Calculated properties

Formula, Method, Remark, Result
I41/a SrMoO4(001) on Fd-3m Si(100), r2SCAN+rVV10, -, work of interfacial separation 1.15 J/m2; shortest distance across the interface 1.65 Å; interfacial dipole -0.67 eV
Y2O3(110) [Ia-3]/CuAlS2(110) [I-42d], r2SCAN+rVV10, -, work of interfacial separation 1.79 J/m2; shortest distance across the interface 1.76 Å; interfacial dipole -3.32 eV
KrF2(112) [I4/mmm]/CuGaSe2(101) [I-42d], r2SCAN+rVV10, -, work of interfacial separation 1.72 J/m2; shortest distance across the interface 1.76 Å; interfacial dipole 2.55 eV
BaSnO3(100) [Pm-3m]/La2O3(0001) [P-3m1], r2SCAN+rVV10, -, work of interfacial separation 1.29 J/m2; shortest distance across the interface 1.99 Å; interfacial dipole -0.27 eV
HfMo2(111) [Fd-3m]/Al5C3N(0001) [P63/mmc], r2SCAN+rVV10, this method failed a lab check: work of separation, work of interfacial separation 2.26 J/m2
P42/mnm MoO2(101) on P63/mmc Hf(10-11), r2SCAN+rVV10, -, work of interfacial separation 4.12 J/m2; shortest distance across the interface 1.98 Å
"Mo3Ge(100) [Pm-3n]/Sr3SnO(110) [Pm-3m], fit 3", r2SCAN+rVV10, -, work of interfacial separation 1.45 J/m2; shortest distance across the interface 2.92 Å; contact potential difference 2.27 eV
HfSiO4(100) [I41/amd]/ZnTe(110) [F-43m], r2SCAN+rVV10, -, work of interfacial separation 0.74 J/m2; shortest distance across the interface 2.04 Å; interfacial dipole -0.14 eV